crystal; space group; functional; electronic specific-heat coefficient γ [mJ/(mol K²)]
Sc2NiZnSi2; Pmm2; PBEsol+DMFT; 7.620